DFT results

r2SCAN run on Ag2CmO4 in C2/c, no. 15 finished: magnitude of the Cm spin magnetic moment with spin-orbit coupling = 6.25 μB, total ms (with SOC) = 5.84 μB per formula unit
r2SCAN run on Pt6Ni5Co in Immm, no. 71 finished: Co spin moment magnitude (with SOC) = 2.22 μB, Ni spin moment magnitude (with SOC) = 0.96 μB, Pt spin moment magnitude (with SOC) = 0.38 μB, total ms (with SOC) = 8.80 μB per formula unit
r2SCAN run on NpK3F8 in I4/mmm, no. 139 finished: Np spin moment magnitude (with SOC) = 1.68 μB, total ms (with SOC) = 1.89 μB per formula unit
r2SCAN run on NpYCa2N4 in P2/m, no. 10 finished: Np spin moment magnitude (with SOC) = 1.76 μB, total ms (with SOC) = 1.90 μB per formula unit
r2SCAN run on FePd6Bi in P4/mmm finished: Fe spin moment magnitude (with SOC) = 3.65 μB